Computed values

With r²SCAN, we obtain for ordered Mg$_{0.5}$Hg$_{0.5}$S (space group #8) an energy above the ground-state hull of 36 meV/atom, an E$_{coh}$ per atom of 2.94 eV per atom, a density of 4.94 g/cm^3 and a heat of formation with spin-orbit effects included of -0.930 eV per atom.
Calculations on Sr4Mg3Pd2 (space group C2/m) with r²SCAN yield a free-carrier plasma energy without interband screening of 3.21 eV, a smallest eigenvalue of the unscreened plasma frequency tensor of 3.02 eV, a lowest bulk plasmon energy of 8.07 eV, a LSPR quality factor −ε′/ε″ (λ = 633 nm) of 1.1, a solar absorptance of an opaque sample of 33 % and a T$_{vis}$ of a 10 nm film of 49 %.
With r2SCAN+rVV10, we obtain for Im-3m Na(111) on P63/mmc Zr2InN(0001) an ideal work of separation (W$_{sep}$) of 1.28 J/m^2, a shortest nearest-neighbour distance across the interface of 3.18 Å and a work function of the film minus that of the substrate of -1.89 eV.
With r²SCAN, we obtain for Fe4Al3Si (space group P4/mmm) an average interband ε₂ between 800 and 2500 nm of 37.
With r2SCAN+rVV10, we obtain for Ag$_{2}$HgSiSe$_{2}$S$_{2}$ (space group #5) a magnetic moment of 0.00 μ_B/atom.
With r²SCAN, we obtain for SrAgIn3 (space group I4mm) a strontium electric field gradient (V$_{zz}$) of 2.89 ×10²¹ V/m², an EFG asymmetry parameter η at the Sr site of 0.00, an absolute value of eQV_zz/h at the strontium nucleus of 21.3 MHz, a highest Sr NQR frequency of 3.55 MHz, a silver electric field gradient (V$_{zz}$) of -3.91 ×10²¹ V/m² and an EFG asymmetry parameter η at the Ag site of 0.00.
With r2SCAN+rVV10, we obtain for SrSnSb2 (space group I-42d) a magnetic moment of 0.00 μ_B/atom.
Calculations on Ca$_{2}$Pd$_{3}$Ga$_{4}$Al (space group #115) with r²SCAN yield an atomic volume of 18.9 Å³ per atom.
Calculations on a Hf$_{2}$Si contact on AlGaN$_{2}$(10$\bar{1}$0) with r2SCAN with HSE06 band edges (remark: this method failed its lab check) yield a Schottky barrier height for electrons of 1.40 eV and a Schottky barrier height for holes of 2.79 eV.
Calculations on K4CuNi3F12 (space group Im-3m) with r2SCAN+U yield a first-neighbor distance r(Ni–F) of 2.00 Å, a first-neighbor distance r(Cu–F) of 2.01 Å and a first-neighbor distance r(K–F) of 2.84 Å.
Calculations on Ba$_{6}$Rh$_{2}$Te (space group #162) with r²SCAN yield a DOS at E$_{F}$ of 0.66 per eV per atom.
With r2SCAN shifted to the HSE06 gap, we obtain for K$_{4}$AcPu$_{3}$O$_{12}$ (space group #139) a computed blueshift of the absorption onset from the bandgap of 0.48 eV, a threshold energy for direct absorption of 10 per micrometer of 2.72 eV, a direct-transition absorption coefficient α(589 nm) of 0.00 per μm and a limiting efficiency of a 0.5-micrometre-thick solar cell based on the direct absorption spectrum of 8.2 %.
Calculations on GaNbWO$_{6}$ (space group #4) with PET-MAD, harmonic, on a structure that the potential relaxed and DFT didn't yield a frequency of the softest zone-centre optic mode with a machine-learning interatomic potential (negative when imaginary) of 73 cm-1, a ML-potential frequency of the top Gamma-point phonon excluding the LO shift of 827 cm-1, a lowest phonon frequency at cell-doubling wavevectors from a machine-learning potential (negative if imaginary) of 48 cm-1, an imaginary soft-mode frequency from an ML potential (most negative value, 0 if none) of 0 cm-1, a MLIP maximum phonon frequency of 828 cm-1 and a ⟨ω$_{ph}$⟩ (ML potential) of 379 cm-1.
Calculations on negative charge carriers (e⁻) in Y$_{6}$PdBr$_{10}$ (space group #2) with r2SCAN + SOC (remark: The undoped crystal's own electrons and holes change the coefficient by 10 μV/K or more up to 10¹⁹ per cm³ at 600 K and up to 10²⁰ at 900 K, and the second set's often at heavier doping and lower temperature too. Those values hang on the gap, and on giving electrons and holes the same relaxation time. r2SCAN usually makes a gap too narrow. HSE06 gives these bands a gap of 0.72 eV) yield a maximum PF/τ at 300 K of 11 ×10¹⁰ W/(m K² s), a maximum PF/τ at 600 K of 25 ×10¹⁰ W/(m K² s) and a maximum PF/τ at 900 K of 32 ×10¹⁰ W/(m K² s).
With r²SCAN, we obtain for LaMn$_{3}$Si$_{2}$ (space group #12) a DOS at E$_{F}$ of 0.67 per eV per atom.
With r²SCAN, we obtain for Ca$_{2}$Pd$_{3}$AgAs$_{4}$ (space group #115) a shear modulus of 23.0 GPa, a Young's modulus E of 63.9 GPa, a Poisson's coefficient ν of 0.39, a density of 6.84 g/cm^3, a bulk modulus of 92.9 GPa and a Ranganathan–Ostoja-Starzewski anisotropy index of 0.13.